compound & symmetry & functional & result \\
\hline
Au$_{3}$Ag$_{2}$In & P$\bar{6}$m2, no. 187 & GGA-PBEsol & unit-cell volume 106.3 Å³; number of atoms in the cell 6; volume per atom 17.72 Å³ \\
beta-Ti$_{3}$Au & Pm$\bar{3}$n, no. 223 & GGA-PBEsol & unit cell volume (8 atoms) 128.1 Å³ \\
titanite-type CaAlTaO$_{5}$ & - & r2SCAN+rVV10 & conventional cell volume (32 atoms) 398.4 Å³ \\
AlBr3 & P21/c & LAK & unit cell volume (Z = 4) 526.9 Å³ \\
Y$_{5}$Fe$_{2}$ & C2/c, no. 15 & GGA-PBEsol & cell volume V 660.8 Å³; number of atoms in the cell 28 \\
LaInBr$_{4}$ & I4$_{1}$/amd, no. 141 & optB86b-vdW & cell volume V 799.4 Å³; number of atoms in the cell 24; volume per atom 33.31 Å³ \\
Ga$_{3}$AlAs$_{2}$PSb & Pm, no. 6 & PET-OMat-S (machine-learned potential) & unit cell volume (8 atoms) 195.2 Å³ \\
SrLa$_{2}$AlO & P4/mmm, no. 123 & r2SCAN+D4 & cell volume V 129.3 Å³; number of atoms in the cell 5; volume per atom 25.85 Å³ \\